Calculated properties

At the Boltzmann equation in r²SCAN, with Y's mass set to 138.9 level, ZnYPO (space group P4/nmm, No. 129) (temperature: 300, mass of: Y, mass: 138.9) shows a share of the lattice thermal conductivity that is tunnelling between modes at 300 K by the Boltzmann equation in r2SCAN, with one element's mass changed of 1.68 %, a share of the heat-carrying phonons' scattering that is by four-phonon collisions at 300 K by the Boltzmann equation in r2SCAN, with one element's mass changed of 8.3 %, a free path beyond which half of the heat is carried at 300 K by the Boltzmann equation in r2SCAN, with one element's mass changed of 21.8 nm, a lattice thermal conductivity along a at 300 K by the Boltzmann equation in r2SCAN, with one element's mass changed of 10.10 W/(m K), a lattice thermal conductivity along b at 300 K by the Boltzmann equation in r2SCAN, with one element's mass changed of 10.10 W/(m K) and a lattice thermal conductivity along c at 300 K by the Boltzmann equation in r2SCAN, with one element's mass changed of 3.59 W/(m K).